Formula & Space group & Functional & Remark & Total spin moment [μB per formula unit] \\
\hline
KMn2PSe & I4mm, No. 107 & r²SCAN+rVV10 & - & 0.00 \\
FeF2 & Pbcn & DFT-HSE06 & not the ground state & 4.00 \\